First-principles data

Q: What does DFT (r2SCAN) give for B2AsSb [P-4m2]?
A: The unit cell volume is 63.52 Å³ and the number of formula units Z is 1.